Crystal, Symmetry, Theory, Remark, Result
zinc chromium oxide (ZnCrO₄), P2/c, PBEsol, -, unit cell volume (12 atoms) 118.3 Å³
Sc3PdSn3, C2/m, r²SCAN, -, unit-cell volume (28 atoms) 623.3 Å³
NaSrP, P-62m, SevenNet-0 (machine-learned potential), -, cell volume V 230.3 Å³; number of formula units Z 3; volume per atom 25.59 Å³
CsCl-type FeTi, -, r²SCAN, -, conventional cell volume 25.39 Å³; number of formula units Z 1
La2B3C, Imm2, r²SCAN, -, unit cell volume 154.7 Å³; number of formula units Z 2
SnMoS2Se2, P3m1, PBE+D3(BJ), -, cell volume V (6 atoms) 124.5 Å³; volume per atom 20.75 Å³
lead chromium oxide (Pb₂CrO₄), P4₂/mbc, r²SCAN, -, cell volume 434.8 Å³; number of atoms in the cell 28; volume per atom 15.53 Å³
Ge₃Ga₃Sb₃SeS₂, P31m, rVV10, -, unit cell volume (Z = 1) 325.8 Å³; volume per atom 27.15 Å³
V₅Mo₃ intermetallic, P4/mmm, r²SCAN, -, unit-cell volume (Z = 1) 112.2 Å³
NbCo6Cu5, Cmmm, PBEsol, -, volume of the conventional unit cell (24 atoms) 270.9 Å³
cesium oxide (Cs₂O), R-3m, PET-MAD-S 1.6 (machine-learned potential), doubtful: it relaxed to a cell whose proportions differ from the given one's by over 8%, unit cell volume (hexagonal axes) 362.6 Å³; number of atoms in the cell 9; volume per atom 40.29 Å³
Zn₄S₃O, P-43m, PET-OMAD-S (machine-learned potential), -, volume of the unit cell (Z = 1) 137.0 Å³
CuAl2-type Pb₂Au, -, PBEsol, -, unit cell volume 304.8 Å³; number of atoms in the cell 12; volume per atom 25.40 Å³
trigonal Te, P3₂21, PBEsol, -, cell volume (3 atoms) 95.13 Å³; volume per atom 31.71 Å³
Rh₄NiIrAl₆ intermetallic, I4/mmm, r2SCAN-L, -, unit-cell volume (Z = 2) 316.7 Å³
NaAuO2, Cmcm, PBEsol+D3(BJ), -, cell volume 225.5 Å³; number of atoms in the cell 16
TiRb₂Br₂Cl₄, I4/mmm, r²SCAN, -, unit cell volume 529.6 Å³; number of atoms in the cell 18
sodium cadmium zirconium oxide (Na₂CdZrO₄), P2/c, HSE06, -, unit cell volume 204.0 Å³; number of atoms in the cell 16
sodium manganese hafnium telluride (Na₂MnHfTe₄), P2/m, r2SCAN+rVV10, -, unit cell volume 223.4 Å³; number of formula units Z 1
indium niobium oxide (InNbO₄), P2₁2₁2, PBEsol, -, unit-cell volume 145.1 Å³; number of atoms in the cell 12
Al₅B₂P₅As₂, Imm2, PBEsol, -, unit cell volume 514.2 Å³; number of formula units Z 2
AuIn2, Fm-3m, TM, -, unit cell volume 277.2 Å³; number of formula units Z 4
hafnium tungsten silicide (Hf₃W₂Si₃), P6₃/mcm, PBE, -, unit cell volume 267.7 Å³; number of atoms in the cell 16
Ti₆Pd₇Al₁₆ intermetallic, Fm-3m, r²SCAN, -, unit-cell volume (Z = 4) 1795 Å³